Computed values

With DFT (r2SCAN), we obtain for LaInGe2 in P4/mmm an absolute value of the nuclear quadrupole coupling constant of indium of 144 MHz, a highest NQR transition frequency for In of 23.9 MHz, an electric field gradient V$_{zz}$ at Ge of 13.5 ×10²¹ V/m², a η$_{Q}$(Ge) of 0.34, an absolute value of the nuclear quadrupole coupling constant of germanium of 63.8 MHz and a highest NQR transition frequency for Ge of 10.5 MHz.
Calculations on NiO$_{12}$S$_{2}$ in P$\bar{1}$, No. 2 with r2SCAN+rVV10 yield an absolute value of the nuclear quadrupole coupling constant of sulfur of 7.89 MHz and a highest NQR transition frequency for S of 3.96 MHz.
Calculations on Ru$_{3}$NiSb$_{12}$ in R$\bar{3}$, No. 148 with r2SCAN+rVV10 yield an absolute value of the nuclear quadrupole coupling constant of ruthenium of 36.9 MHz and a highest NQR transition frequency for Ru of 11.1 MHz.
With DFT (r2SCAN), we obtain for ZrNi4B4 in P42/nmc an absolute value of the nuclear quadrupole coupling constant of nickel of 8.29 MHz, a highest NQR transition frequency for Ni of 4.17 MHz, an electric field gradient V$_{zz}$ at B of -0.86 ×10²¹ V/m², a η$_{Q}$(B) of 0.05, an absolute value of the nuclear quadrupole coupling constant of boron of 0.840 MHz and a highest NQR transition frequency for B of 0.420 MHz.
Calculations on BaVBF$_{10}$ in Pnma, No. 62 with DFT (r2SCAN) yield an absolute value of the nuclear quadrupole coupling constant of vanadium of 2.20 MHz, a highest NQR transition frequency for V of 0.472 MHz, an electric field gradient V$_{zz}$ at B of 0.033 ×10²¹ V/m², a η$_{Q}$(B) of 0.14, an absolute value of the nuclear quadrupole coupling constant of boron of 0.033 MHz and a highest NQR transition frequency for B of 0.016 MHz.
Calculations on ZnRu$_{4}$Nb$_{3}$ in I4/mmm, No. 139 with DFT (r2SCAN) yield an absolute value of the nuclear quadrupole coupling constant of zinc of 0.396 MHz and a highest NQR transition frequency for Zn of 0.119 MHz.
Calculations on CuGdGe in P6$_{3}$/mmc, No. 194 with DFT (r2SCAN) yield an absolute value of the nuclear quadrupole coupling constant of copper of 39.8 MHz, a highest NQR transition frequency for Cu of 19.9 MHz, an electric field gradient V$_{zz}$ at Ge of -0.41 ×10²¹ V/m², a η$_{Q}$(Ge) of 0.00, an absolute value of the nuclear quadrupole coupling constant of germanium of 1.93 MHz and a highest NQR transition frequency for Ge of 0.321 MHz.
Calculations on Al$_{2}$ZnAu$_{7}$ in I4/mmm, No. 139 with DFT (r2SCAN) yield an absolute value of the nuclear quadrupole coupling constant of aluminum of 2.20 MHz and a highest NQR transition frequency for Al of 0.661 MHz.
Calculations on CeNiGe in P63/mmc with DFT (r2SCAN) yield an absolute value of the nuclear quadrupole coupling constant of germanium of 10.0 MHz and a highest NQR transition frequency for Ge of 1.67 MHz.
With r2SCAN+rVV10, we obtain for C$_{8}$H$_{20}$Br$_{2}$CoN$_{4}$O$_{4}$ in P2$_{1}$/c, No. 14 an absolute value of the nuclear quadrupole coupling constant of bromine of 82.3 MHz and a highest NQR transition frequency for Br of 41.8 MHz.
Calculations on VKCsS$_{3}$ in C2/m, No. 12 with r2SCAN+rVV10 yield an absolute value of the nuclear quadrupole coupling constant of potassium of 1.37 MHz, a highest NQR transition frequency for K of 0.690 MHz, an electric field gradient V$_{zz}$ at V of 5.57 ×10²¹ V/m², a η$_{Q}$(V) of 0.60, an absolute value of the nuclear quadrupole coupling constant of vanadium of 7.01 MHz and a highest NQR transition frequency for V of 1.45 MHz.
Calculations on ScRbCl$_{4}$ in Pbcn, No. 60 with r2SCAN+rVV10 yield an absolute value of the nuclear quadrupole coupling constant of scandium of 7.88 MHz and a highest NQR transition frequency for Sc of 1.68 MHz.
Calculations on Sc2O2Se in Fddd with DFT (r2SCAN) yield an absolute value of the nuclear quadrupole coupling constant of oxygen of 0.893 MHz, a highest NQR transition frequency for O of 0.262 MHz, an electric field gradient V$_{zz}$ at Se of 7.71 ×10²¹ V/m² and a η$_{Q}$(Se) of 0.40.
Calculations on AlSbSe3 in Cmc21 with r2SCAN+rVV10 yield an absolute value of the nuclear quadrupole coupling constant of antimony of 41.4 MHz and a highest NQR transition frequency for Sb of 11.3 MHz.
Calculations on IrRbCs$_{2}$O$_{4}$ in I$\bar{4}$m2, No. 119 with DFT (r2SCAN) yield an absolute value of the nuclear quadrupole coupling constant of oxygen of 1.48 MHz and a highest NQR transition frequency for O of 0.442 MHz.
Calculations on SnCr$_{2}$Li$_{2}$O$_{6}$ in Cmce, No. 64 with r2SCAN+U yield an absolute value of the nuclear quadrupole coupling constant of chromium of 9.76 MHz, a highest NQR transition frequency for Cr of 5.08 MHz, an electric field gradient V$_{zz}$ at Sn of -12.0 ×10²¹ V/m² and a η$_{Q}$(Sn) of 0.76.
Calculations on La2MgAu3Zn4 in P-4m2 with DFT (r2SCAN) yield an absolute value of the nuclear quadrupole coupling constant of magnesium of 4.93 MHz and a highest NQR transition frequency for Mg of 1.48 MHz.
With r2SCAN+rVV10, we obtain for Ag$_{2}$LiKI$_{4}$ in I222, No. 23 an absolute value of the nuclear quadrupole coupling constant of lithium of 0.032 MHz, a highest NQR transition frequency for Li of 0.016 MHz, an electric field gradient V$_{zz}$ at Ag of -13.0 ×10²¹ V/m², a η$_{Q}$(Ag) of 0.33, an electric field gradient V$_{zz}$ at I of 29.2 ×10²¹ V/m² and a η$_{Q}$(I) of 0.25.
With r2SCAN+rVV10, we obtain for Tl$_{2}$GeI$_{2}$Cl$_{2}$ in I4/mmm, No. 139 an absolute value of the nuclear quadrupole coupling constant of chlorine of 24.0 MHz and a highest NQR transition frequency for Cl of 12.0 MHz.
With DFT (r2SCAN), we obtain for CaMg2In2 in I4/mmm an absolute value of the nuclear quadrupole coupling constant of magnesium of 2.89 MHz, a highest NQR transition frequency for Mg of 0.866 MHz, an electric field gradient V$_{zz}$ at In of -5.98 ×10²¹ V/m², a η$_{Q}$(In) of 0.00, an absolute value of the nuclear quadrupole coupling constant of indium of 112 MHz and a highest NQR transition frequency for In of 18.6 MHz.
With r2SCAN+rVV10, we obtain for CsKGeTeS2 in C2/m an absolute value of the nuclear quadrupole coupling constant of potassium of 1.64 MHz, a highest NQR transition frequency for K of 0.871 MHz, an electric field gradient V$_{zz}$ at Ge of -8.28 ×10²¹ V/m², a η$_{Q}$(Ge) of 0.86, an absolute value of the nuclear quadrupole coupling constant of germanium of 39.2 MHz and a highest NQR transition frequency for Ge of 6.13 MHz.
With r2SCAN+rVV10, we obtain for C$_{7}$H$_{9}$ClN$_{4}$O in P$\bar{1}$, No. 2 an absolute value of the nuclear quadrupole coupling constant of chlorine of 6.11 MHz and a highest NQR transition frequency for Cl of 3.19 MHz.
With r2SCAN+rVV10, we obtain for LiBaNpTe3 in Cmcm an absolute value of the nuclear quadrupole coupling constant of barium of 18.1 MHz and a highest NQR transition frequency for Ba of 9.48 MHz.
Calculations on SnGaInAu$_{3}$ in P2$_{1}$/m, No. 11 with DFT (r2SCAN) yield an absolute value of the nuclear quadrupole coupling constant of gallium of 12.6 MHz, a highest NQR transition frequency for Ga of 6.77 MHz, an electric field gradient V$_{zz}$ at Sn of 0.93 ×10²¹ V/m² and a η$_{Q}$(Sn) of 0.76.
Calculations on C$_{14}$H$_{14}$F$_{2}$N$_{2}$NiO$_{10}$S$_{2}$ in P$\bar{1}$, No. 2 with r2SCAN+rVV10 yield an absolute value of the nuclear quadrupole coupling constant of nickel of 15.5 MHz, a highest NQR transition frequency for Ni of 8.16 MHz, an electric field gradient V$_{zz}$ at S of -2.15 ×10²¹ V/m², a η$_{Q}$(S) of 0.85, an absolute value of the nuclear quadrupole coupling constant of sulfur of 3.61 MHz and a highest NQR transition frequency for S of 2.01 MHz.
With r2SCAN+rVV10, we obtain for La$_{4}$Sr$_{2}$As$_{3}$O$_{2}$ in I4/mmm, No. 139 an absolute value of the nuclear quadrupole coupling constant of lanthanum of 64.6 MHz, a highest NQR transition frequency for La of 13.6 MHz, an electric field gradient V$_{zz}$ at O of 0.09 ×10²¹ V/m², a η$_{Q}$(O) of 0.00, an absolute value of the nuclear quadrupole coupling constant of oxygen of 0.057 MHz and a highest NQR transition frequency for O of 0.017 MHz.
Calculations on PtNiCoHf in Pmmm, No. 47 with DFT (r2SCAN) yield an absolute value of the nuclear quadrupole coupling constant of cobalt of 34.4 MHz, a highest NQR transition frequency for Co of 7.17 MHz and a η$_{Q}$(Ni) of 0.75.
With r2SCAN+U, we obtain for Ba2LuUO6 in I4/m an absolute value of the nuclear quadrupole coupling constant of lutetium of 12.7 MHz and a highest NQR transition frequency for Lu of 2.71 MHz.
Calculations on Au$_{3}$CuBa$_{2}$Ge$_{4}$ in P$\bar{4}$m2, No. 115 with DFT (r2SCAN) yield an absolute value of the nuclear quadrupole coupling constant of copper of 1.72 MHz and a highest NQR transition frequency for Cu of 0.858 MHz.
Calculations on LaAsO in P21/m with DFT (r2SCAN) yield an absolute value of the nuclear quadrupole coupling constant of arsenic of 189 MHz, a highest NQR transition frequency for As of 109 MHz, an electric field gradient V$_{zz}$ at O of 0.45 ×10²¹ V/m², a η$_{Q}$(O) of 0.45, an absolute value of the nuclear quadrupole coupling constant of oxygen of 0.276 MHz and a highest NQR transition frequency for O of 0.080 MHz.
Calculations on AlHg$_{2}$CsSe$_{4}$ in I222, No. 23 with r2SCAN+rVV10 yield an absolute value of the nuclear quadrupole coupling constant of aluminum of 0.849 MHz, a highest NQR transition frequency for Al of 0.233 MHz, an electric field gradient V$_{zz}$ at Se of 31.1 ×10²¹ V/m² and a η$_{Q}$(Se) of 0.84.
With DFT (r2SCAN), we obtain for IrLaAs$_{2}$ in R$\bar{3}$m, No. 166 an absolute value of the nuclear quadrupole coupling constant of arsenic of 14.1 MHz and a highest NQR transition frequency for As of 7.03 MHz.